DFT-HSE06 run on Ba15Zr4Ti12GeO48 (space group No. 160), no spin finished: calculated density = 5.95 g/cc